Ba3SrO3 (P6_3/mmc) was studied in r²SCAN, where its conventional cell volume (14 atoms) equals 336.8 Å³ and its volume per atom equals 24.06 Å³.

Within r2SCAN+U+rVV10, MgFe2Cl8 (C2/m) is found to have a conventional cell volume of 564.7 Å³, a number of atoms in the cell of 22 and a volume per atom of 25.67 Å³.

barium aluminum niobate (Fm-3m) was studied in r²SCAN, where its conventional cell volume (40 atoms) equals 506.8 Å³ and its volume per atom equals 12.67 Å³.

Nb2WSi2 (P4/mbm) was studied in HSE, where its conventional cell volume equals 151.3 Å³ and its number of formula units Z equals 2.

Cd4ZnGaN2 (P-6m2) was studied in PET-OMat-S (machine-learned potential), where its conventional cell volume (Z = 1) equals 142.2 Å³ and its volume per atom equals 17.78 Å³.

Co4GeSi3 (R3) was studied in GGA-PBEsol, where its conventional cell volume (hexagonal axes) equals 261.4 Å³ and its number of formula units Z equals 3.

Within vdW-DF3-opt2, CsDyCdSe3 (Cmcm) is found to have a conventional cell volume of 735.8 Å³ and a number of atoms in the cell of 24.

Cs4Sn3PbBr12 (I4/m) was studied in HSE, where its conventional cell volume equals 1605 Å³, its number of formula units Z equals 2 and its volume per atom equals 40.13 Å³.

Within GGA-PBEsol, Zr2CoSi2 (Immm) is found to have a conventional cell volume of 155.0 Å³, a number of formula units Z of 2 and a volume per atom of 15.50 Å³.

Within r2SCAN+rVV10, Cs2UO2(NO3)4 (P2_1/c) is found to have a conventional cell volume (42 atoms) of 631.7 Å³.

Within GGA-PBE, α-aluminium oxide is found to have a conventional cell volume (hexagonal axes, Z = 6) of 262.8 Å³.

indium bismuthide (F-43m) was studied in DFT-LDA, where its conventional cell volume equals 294.5 Å³, its number of formula units Z equals 4 and its volume per atom equals 36.81 Å³.

ZrTiZn (I4mm) was studied in PET-OMat-S (machine-learned potential), where its conventional cell volume (Z = 2) equals 110.5 Å³.

Within PET-OMAD-S (machine-learned potential), zinc-blende ZnS (F-43m) is found to have a conventional cell volume of 153.8 Å³, a number of atoms in the cell of 8 and a volume per atom of 19.22 Å³.

Within EAM (force field), Cu4Al3 (R3) is found to have a conventional cell volume (hexagonal axes, Z = 3) of 269.7 Å³.

Within GFN1-xTB (tight binding), GaAlP2 (P-4m2) is found to have a conventional cell volume of 175.7 Å³ and a number of atoms in the cell of 8.

Within GGA-PBEsol, LuAlN2 (P4/mmm) is found to have a conventional cell volume of 44.44 Å³, a number of atoms in the cell of 4 and a volume per atom of 11.11 Å³.

CdHgS2 (Pna2_1) was studied in PET-MAD-S 1.6 (machine-learned potential), where its conventional cell volume equals 412.8 Å³ and its number of formula units Z equals 4.

MgCdZnTe3 (P3m1) was studied in WC, where its conventional cell volume (Z = 1) equals 193.9 Å³.

Within PET-MAD-S 1.6 (machine-learned potential), MgCuPCl (I-4m2) is found to have a conventional cell volume (Z = 4) of 291.7 Å³.

LaAg5 (F-43m) was studied in HSE, where its conventional cell volume equals 501.4 Å³, its number of formula units Z equals 4 and its volume per atom equals 20.89 Å³.

Within RPBE, La4Cu6MnS10 (P-1) is found to have a conventional cell volume of 424.6 Å³, a number of formula units Z of 1 and a volume per atom of 20.22 Å³.

Within r²SCAN, Ca2InNi2 (Immm) is found to have a conventional cell volume (Z = 2) of 208.3 Å³ and a volume per atom of 20.83 Å³.

Sn6SiO8 (F-43m) was studied in HSE, where its conventional cell volume equals 1116 Å³ and its number of atoms in the cell equals 60.

SrRhPdSn2 (P4/nmm) was studied in r²SCAN, where its conventional cell volume (Z = 2) equals 227.9 Å³ and its volume per atom equals 22.79 Å³.

Ba6RuPo2 (Fm-3m) was studied in r2SCAN+rVV10, where its conventional cell volume (Z = 4) equals 1458 Å³ and its volume per atom equals 40.50 Å³.

Within GGA-PBEsol, WMo (Cmmm) is found to have a conventional cell volume of 62.05 Å³ and a number of atoms in the cell of 4.

ferrosoferric oxide (F-43m) was studied in PET-OMat-S (machine-learned potential), where its conventional cell volume (Z = 8) equals 629.1 Å³.

rock-salt hafnium mononitride was studied in r²SCAN, where its conventional cell volume equals 92.96 Å³ and its number of atoms in the cell equals 8.

H4NF (P-43m) was studied in MS2, where its conventional cell volume (Z = 1) equals 34.48 Å³.

Within MEAM (force field), B2 cobalt aluminide (Pm-3m) is found to have a conventional cell volume of 23.37 Å³, a number of formula units Z of 1 and a volume per atom of 11.69 Å³.

Within HSE, Li2CdSnTe4 (I-42m) is found to have a conventional cell volume of 530.4 Å³ and a number of atoms in the cell of 16.